| Formula | Space group | Theory | Result |
|---|---|---|---|
| triclinic (CH9N6)(C2H3O2N6) | #2 | HSE06+D3 | total spin moment 0.00 μB/formula unit |
| orthorhombic NiCrO4 | #63 | r2SCAN | net moment 0.00 μB/formula unit |
| Pt4InBiTe2 | P-6m2 | r2SCAN | net moment 0.00 μB/formula unit |
| tetragonal FePtNi2 | #123 | PBEsol+SOC | magnetic moment per formula unit 4.62 μB |